Calculated properties

Q: What does LDA give for CaIrLa₂O₆ (R3̄, No. 148)?
A: The total magnetic moment is 1.05 μB per formula unit.